{"compound": "orthorhombic MnPd₈Al₂ intermetallic", "space_group": "Immm, No. 71", "method": "r²SCAN", "Mn magnetic moment [Bohr magnetons]": 4.14}
{"compound": "tetragonal K₄AuO₄ (potassium gold oxide)", "space_group": "I4/m, No. 87", "method": "r²SCAN", "Au magnetic moment [Bohr magnetons]": 0.24, "O magnetic moment [Bohr magnetons]": 0.16}
{"compound": "orthorhombic CuNbS₃ (copper niobium sulfide)", "space_group": "Pnma, No. 62", "system": "vanadium incorporated on the niobium sublattice", "method": "r2SCAN with HSE06 band edges", "E_ZPL (hole capture, initial charge -1) [eV]": 0.73, "Franck–Condon relaxation energy on hole trapping by the -1 charge state [eV]": 0.17, "mean phonon energy of the q → q + 1 hole-capture transition with q = -1 [meV]": 34, "lower limit on the Huang–Rhys factor for hole capture by a center of charge -1": 5.0, "classical barrier for nonradiative hole capture in charge state -1 [eV]": 0.46, "emission peak energy for radiative hole capture in charge state -1 [eV]": 0.56}
{"compound": "orthorhombic Cs₂MgS₂ (cesium magnesium sulfide)", "space_group": "Ibam, No. 72", "method": "r2SCAN+rVV10", "VB1–VB2 splitting [eV]": 0.24}
{"compound": "orthorhombic ordered BaTe₀.₅Se₁.₅", "space_group": "Immm, No. 71", "system": "electron transport", "method": "HSE06 + spin-orbit coupling", "maximum S²σ/τ at 300 K [×10¹⁰ W/(m K² s)]": 3.6, "maximum S²σ/τ at 900 K [×10¹⁰ W/(m K² s)]": 1.6}
{"compound": "tetragonal Ba₃Lu₂O₇ (barium lutetium oxide)", "space_group": "I4/mmm, No. 139", "system": "at a pressure of 3 GPa", "method": "HSE06", "calculated electronic band gap [eV]": 0.0}
{"compound": "MoNiB", "space_group": "I4/mcm, No. 140", "system": "substitutionally disordered alloy", "method": "r²SCAN", "E_mix [meV per atom]": 130.7, "regular solution parameter Ω [eV per shared site]": 0.784, "calculated density [g/cm3]": 8.70, "relative volume deviation from Vegard's law [%]": 2.9}
{"compound": "monoclinic Sr₃Ni₂Ga₃ intermetallic", "space_group": "C2/m, No. 12", "method": "r²SCAN", "remark": "metallic, and in good metals electrons carry most of the heat", "Pugh's ductility index (B/G)": 1.75, "compressional wave velocity [km/s]": 3.82, "v_t [km/s]": 2.17, "mean sound speed [km/s]": 2.42, "Debye temperature [K]": 248, "minimal lattice thermal conductivity (k_min) [W/m·K]": 0.54}
{"compound": "tetragonal Ag₂MgGeS₄", "space_group": "I-4, No. 82", "method": "HSE06", "calculated electronic band gap [eV]": 2.5}
{"compound": "Sr6Si2NBr", "space_group": "Fm-3m", "method": "r2SCAN+rVV10 shifted to the HSE06 gap", "absorption coefficient at 589 nm from direct transitions [per μm]": 40, "photovoltaic efficiency limit of a 0.5 μm film from direct optical transitions [%]": 13.4}
{"compound": "tetragonal LaNiSnN (lanthanum nickel tin nitride)", "space_group": "P4/nmm, No. 129", "method": "PBEsol", "formation energy from the elements [eV atom⁻¹]": -0.7}
{"compound": "orthorhombic Cu₂CdSiSe₂S₂", "space_group": "Fmm2, No. 42", "method": "r²SCAN", "electron Fröhlich parameter α_e": 0.354, "electron polaron binding energy [meV]": 9.8, "m*_pol (electron) [m_e]": 0.18, "valence-band Fröhlich constant": 0.736, "binding energy of the hole polaron [meV]": 20, "mean longitudinal optical phonon energy [meV]": 27}
{"compound": "tetragonal ErSF", "space_group": "P4/nmm, No. 129", "method": "r²SCAN", "VB1–VB2 splitting [eV]": 0.00}
{"compound": "Al₀.₅Zr₀.₃₅Ba₀.₁₅O₁.₆ glass", "method": "r2SCAN+rVV10", "remark": "a learned potential made the glass", "mass density (ρ) [g/cm3]": 4.461, "Young's modulus of elasticity [GPa]": 114.441, "mean cationic coordination number ⟨CN⟩": 5.683, "mean bond length [Å]": 2.171, "E_form [eV atom⁻¹]": -3.406}
{"compound": "rhombohedral NbNi₃ intermetallic", "space_group": "R-3m, No. 166", "method": "PBEsol", "electronic DOS in a window of about ±0.4 eV centered on the Fermi energy [states/eV per atom]": 0.844, "energy difference ΔE with respect to the P21/m phase [meV per atom]": 40.36}
{"compound": "YC₂/diamond(001) interface", "method": "r²SCAN", "interface energy per unit area [J m-2]": 3.07}